DFT results

crystal & symmetry & case & method & remark & result \\
\hline
HgZn2S3 & Fdd2, No. 43 & substitutional F on the S site, site 16b, x/a = 0.02, y/b = 0.42, z/c = 0.62 & r2SCAN with HSE06 band edges & - & zero-phonon line (ZPL) for hole capture at q = -1 1.13 eV; relaxation energy E_rel (hole capture, initial charge -1) 0.50 eV; mean phonon energy ħω for hole capture at q = -1 19 meV; Huang–Rhys factor S (lower bound, hole capture, q = -1) 26.1; classical barrier ΔEb for non-radiative hole capture in the -1 charge state 0.20 eV; emission peak energy for radiative hole capture in charge state -1 0.63 eV \\
Ag2BeGeSe4 & I-4, No. 82 & Ge-on-Se antisite defect & r2SCAN with HSE06 band edges & - & zero-phonon line (ZPL) for hole capture at q = -1 1.14 eV; relaxation energy E_rel (hole capture, initial charge -1) 0.14 eV; mean phonon energy ħω for hole capture at q = -1 28 meV; Huang–Rhys factor S (lower bound, hole capture, q = -1) 5.0; classical barrier ΔEb for non-radiative hole capture in the -1 charge state 1.78 eV; emission peak energy for radiative hole capture in charge state -1 1.00 eV \\
Na2BeB2O5 & C2/c & interstitial O & r2SCAN with HSE06 band edges & - & zero-phonon line (ZPL) for hole capture at q = -2 3.43 eV; relaxation energy E_rel (hole capture, initial charge -2) 1.05 eV; mean phonon energy ħω for hole capture at q = -2 80 meV; Huang–Rhys factor S (lower bound, hole capture, q = -2) 13.1; classical barrier ΔEb for non-radiative hole capture in the -2 charge state 1.36 eV; emission peak energy for radiative hole capture in charge state -2 2.38 eV \\
calcium orthostannate & Pbam, No. 55 & Ca-on-Sn antisite defect & r2SCAN with HSE06 band edges & - & zero-phonon transition energy for electron capture by the q = -1 defect 2.39 eV; E_rel (e⁻ capture at q = -1) 0.80 eV; mean phonon energy ħω for electron capture at q = -1 56 meV; HR factor S, lower limit (e⁻ capture, charge state -1) 14.4; classical nonradiative multiphonon (NMP) barrier for electron capture in charge state -1 0.79 eV; photoluminescence peak energy for radiative recombination of a conduction-band electron with the defect in charge state -1 1.59 eV \\
Si2Se & Cmcm, No. 63 & substitutional P on the Se site & r2SCAN+rVV10 with HSE06 band edges & - & zero-phonon transition energy for electron capture by the q = 0 defect 0.26 eV; E_rel (e⁻ capture at q = 0) 0.18 eV; mean phonon energy ħω for electron capture at q = 0 35 meV; HR factor S, lower limit (e⁻ capture, charge state 0) 5.3; classical nonradiative multiphonon (NMP) barrier for electron capture in charge state 0 0.01 eV \\
sodium hexafluoroscandate & P2_1/c, No. 14 & substitutional S on the F site, Wyckoff 4e, x = 0.25, y = 0.71, z = 0.42 & r2SCAN with HSE06 band edges & further charges may be stable & zero-phonon line (ZPL) for hole capture at q = -1 4.97 eV; relaxation energy E_rel (hole capture, initial charge -1) 1.71 eV; mean phonon energy ħω for hole capture at q = -1 46 meV; Huang–Rhys factor S (lower bound, hole capture, q = -1) 36.9; classical barrier ΔEb for non-radiative hole capture in the -1 charge state 1.55 eV; emission peak energy for radiative hole capture in charge state -1 3.26 eV \\
MgZn3O4 & Pmn2_1, No. 31 & substitutional N on the O site, position 2a, x/a = 0, y/b = 0.17, z/c = 0.62 & r2SCAN with HSE06 band edges & further charges may be stable & zero-phonon line (ZPL) for hole capture at q = -1 2.00 eV; relaxation energy E_rel (hole capture, initial charge -1) 0.59 eV; mean phonon energy ħω for hole capture at q = -1 49 meV; Huang–Rhys factor S (lower bound, hole capture, q = -1) 12.0; classical barrier ΔEb for non-radiative hole capture in the -1 charge state 0.85 eV; emission peak energy for radiative hole capture in charge state -1 1.41 eV \\
PtIn6Ge2O9 & Fm-3m, No. 225 & substitutional Sb on the Ge site & r2SCAN with HSE06 band edges & - & zero-phonon line (ZPL) for hole capture at q = -1 1.64 eV; relaxation energy E_rel (hole capture, initial charge -1) 0.60 eV; mean phonon energy ħω for hole capture at q = -1 55 meV; Huang–Rhys factor S (lower bound, hole capture, q = -1) 11.0; classical barrier ΔEb for non-radiative hole capture in the -1 charge state 0.44 eV; emission peak energy for radiative hole capture in charge state -1 1.03 eV \\